Task: estimate the r²SCAN shifted to the HSE06 gap with spin–orbit coupling result for LaBi$_3$O$_4$Cl$_4$ (Amm2, orthorhombic).
Answer: refractive index along the a axis at 589 nm 2.44, refractive index along the b axis at 589 nm 2.43 and refractive index n$_c$ at 589 nm 2.25

Q: What does r²SCAN+rVV10 shifted to the HSE06 gap give for Bi$_3$InS$_6$ (R3m, rhombohedral)?
A: The n$_{⊥c}$ (λ = 589 nm) is 4.15 and the refractive index n$_c$ at 589 nm is 3.93.

Task: estimate the r²SCAN+U shifted to the HSE06 gap result for CoMo$_2$Sb$_2$O$_{10}$ (C2/c, monoclinic).
Answer: refractive index along the b axis at 589 nm 2.28, refractive index (589 nm, nearly ⊥ ab plane) 2.39 and RI at 589 nm (vibration direction 6° from a) 2.52

Task: estimate the r²SCAN+rVV10 shifted to the HSE06 gap result for BaPdSe$_2$ (Cmcm, orthorhombic).
Answer: refractive index along the a axis at 589 nm 3.68, refractive index along the b axis at 589 nm 2.50 and refractive index n$_c$ at 589 nm 3.67

Q: What does r²SCAN+rVV10 shifted to the HSE06 gap give for LiGdBr$_4$ (I4$_1$/a, tetragonal)?
A: The n$_{⊥c}$ (λ = 589 nm) is 1.91 and the refractive index n$_c$ at 589 nm is 1.93.

Task: estimate the r²SCAN shifted to the HSE06 gap result for Li$_2$HgHfF$_8$ (I-4, tetragonal).
Answer: n$_{⊥c}$ (λ = 589 nm) 1.57 and refractive index n$_c$ at 589 nm 1.59

Q: What does r²SCAN shifted to the HSE06 gap give for Cs$_3$TeO$_3$F$_3$ (R3, rhombohedral)?
A: The n$_{⊥c}$ (λ = 589 nm) is 1.64 and the refractive index n$_c$ at 589 nm is 1.63.

Task: estimate the r²SCAN+rVV10 shifted to the HSE06 gap result for RbPrS$_2$ (R-3m, rhombohedral).
Answer: n$_{⊥c}$ (λ = 589 nm) 2.31 and refractive index n$_c$ at 589 nm 2.17

Q: What does r²SCAN shifted to the HSE06 gap give for BaB2S4 (Cccm)?
A: The refractive index along the a axis at 589 nm is 2.27, the refractive index along the b axis at 589 nm is 2.15 and the refractive index n$_c$ at 589 nm is 2.15.

Task: estimate the r²SCAN shifted to the HSE06 gap result for La2BeGa2O7 (P-421m).
Answer: n$_{⊥c}$ (λ = 589 nm) 1.90 and refractive index n$_c$ at 589 nm 1.92

Measurements on K2ThF6 (phase not stated) find a refractive index of 1.463 (at 589 nm, least principal value).
Task: estimate the r²SCAN shifted to the HSE06 gap result for K2ThF6 (Immm).
Answer: refractive index along the a axis at 589 nm 1.45, refractive index along the b axis at 589 nm 1.46 and refractive index n$_c$ at 589 nm 1.47

Q: What does r²SCAN shifted to the HSE06 gap give for RbUO$_3$Cl (P2$_1$/m, monoclinic)?
A: The refractive index (589 nm, nearly ⊥ ab plane) is 1.81, the RI at 589 nm (vibration direction 6° from a) is 1.85 and the refractive index along the b axis at 589 nm is 1.92.

Task: estimate the r²SCAN+rVV10 shifted to the HSE06 gap result for ordered ZnTe$_{0.8}$S$_{0.2}$ (Imm2, orthorhombic).
Answer: refractive index along the a axis at 589 nm 2.93, refractive index along the b axis at 589 nm 2.95 and refractive index n$_c$ at 589 nm 2.94

Task: estimate the r²SCAN+U+rVV10 shifted to the HSE06 gap result for NaTlFeBr$_5$ (C2/c, monoclinic).
Answer: RI at 589 nm (vibration direction 27° from a) 2.07, refractive index at 589 nm at 50° to the c axis 2.11 and refractive index along the b axis at 589 nm 2.18

Task: estimate the r²SCAN shifted to the HSE06 gap result for NaNbO2 (P63/mmc).
Answer: n$_{⊥c}$ (λ = 589 nm) 3.46 and refractive index n$_c$ at 589 nm 2.08

Task: estimate the r²SCAN+rVV10 shifted to the HSE06 gap result for AgPSe$_3$F$_6$ (C2/m, monoclinic).
Answer: refractive index (589 nm, nearly ⊥ ab plane) 1.99, refractive index along the b axis at 589 nm 2.09 and RI at 589 nm (vibration direction 6° from a) 2.21

Q: What does r²SCAN+rVV10 shifted to the HSE06 gap give for Tm$_2$SiI$_2$ (R-3m, rhombohedral)?
A: The n$_{⊥c}$ (λ = 589 nm) is 2.46 and the refractive index n$_c$ at 589 nm is 3.25.

Task: estimate the r²SCAN+rVV10 shifted to the HSE06 gap result for CsSrGaSe$_3$ (Cmcm, orthorhombic).
Answer: refractive index along the a axis at 589 nm 2.38, refractive index along the b axis at 589 nm 2.24 and refractive index n$_c$ at 589 nm 2.28

Task: estimate the r²SCAN+rVV10 shifted to the HSE06 gap result for NpIClF (R3m, rhombohedral).
Answer: n$_{⊥c}$ (λ = 589 nm) 2.03 and refractive index n$_c$ at 589 nm 2.00

Task: estimate the r²SCAN+rVV10 shifted to the HSE06 gap result for Pb$_3$O$_2$I$_2$ (Pnma, orthorhombic).
Answer: refractive index along the a axis at 589 nm 2.63, refractive index along the b axis at 589 nm 2.58 and refractive index n$_c$ at 589 nm 2.58

Q: What does r²SCAN+rVV10 shifted to the HSE06 gap give for KGaPaCl$_6$ (P-31c, trigonal)?
A: The n$_{⊥c}$ (λ = 589 nm) is 1.74 and the refractive index n$_c$ at 589 nm is 1.69.

Task: estimate the r²SCAN+rVV10 shifted to the HSE06 gap result for C15H16N4O (P-1).
Answer: RI at 589 nm (vibration direction 47° from a) 1.56, refractive index at 589 nm at 32° to the c axis 1.89 and n(589 nm) at 29° from the b axis 2.05

Task: estimate the r²SCAN+U shifted to the HSE06 gap result for Na$_2$VO(P$_2$O$_7$) (P2$_1$/c, monoclinic).
Answer: refractive index at 589 nm at 27° to the c axis 1.62, RI at 589 nm (vibration direction 36° from a) 1.69 and refractive index along the b axis at 589 nm 1.70

Task: estimate the r²SCAN shifted to the HSE06 gap result for Na3P11 (Pbcn).
Answer: refractive index along the a axis at 589 nm 2.66, refractive index along the b axis at 589 nm 2.88 and refractive index n$_c$ at 589 nm 2.87

Task: estimate the r²SCAN+rVV10 shifted to the HSE06 gap result for BaGa2GeS6 (C2/c).
Answer: refractive index along the b axis at 589 nm 2.30, refractive index at 589 nm at 40° to the c axis 2.34 and RI at 589 nm (vibration direction 17° from a) 2.37

Task: estimate the r²SCAN+rVV10 shifted to the HSE06 gap result for MgAl2Te4 (R-3m).
Answer: n$_{⊥c}$ (λ = 589 nm) 2.82 and refractive index n$_c$ at 589 nm 3.06

Task: estimate the r²SCAN shifted to the HSE06 gap with spin–orbit coupling result for Tl$_2$PbSiTe$_4$ (I-42m, tetragonal).
Answer: n$_{⊥c}$ (λ = 589 nm) 3.98 and refractive index n$_c$ at 589 nm 4.65

Q: What does r²SCAN+U+rVV10 shifted to the HSE06 gap give for SnV$_3$Cl$_8$ (R-3m, rhombohedral)?
A: The n$_{⊥c}$ (λ = 589 nm) is 2.03 and the refractive index n$_c$ at 589 nm is 1.93.

Q: What does r²SCAN+rVV10 shifted to the HSE06 gap give for BaSr$_2$Al$_2$As$_4$ (C2/m, monoclinic)?
A: The refractive index along the b axis at 589 nm is 3.18, the refractive index at 589 nm at 7° to the c axis is 3.34 and the index of refraction at 589 nm approximately perpendicular to the bc-plane is 3.45.

Task: estimate the r²SCAN shifted to the HSE06 gap result for BiPdTeO6 (P-31c).
Answer: n$_{⊥c}$ (λ = 589 nm) 2.47 and refractive index n$_c$ at 589 nm 2.51

Task: estimate the r²SCAN+rVV10 shifted to the HSE06 gap result for SnGe$_2$Se$_3$ (P3m1, trigonal).
Answer: n$_{⊥c}$ (λ = 589 nm) 5.85 and refractive index n$_c$ at 589 nm 5.46